SrRh₂Ge₂ in #139 by DFT-r2SCAN => interband ε2 (3 eV) 14, interband ε2 (5 eV) 6.0